Simulation summary

crystal, space group, theory, states at the Fermi level [per eV per atom]
NbV2Mo3, P4/mmm, DFT-r2SCAN, 0.64
CuAsSe2, Cm, r²SCAN+rVV10, 0.093
MnPt2, Cmcm, DFT-r2SCAN, 0.62
ScCo4Zn8, I4/mmm, DFT-r2SCAN, 0.41
YTiP, P4/nmm, DFT-r2SCAN, 0.52
Mg4AgAl, I422, DFT-r2SCAN, 0.38
LiLaZn2Ge2, P-3m1, DFT-r2SCAN, 0.10
PaNiBN, P4/nmm, DFT-r2SCAN, 0.32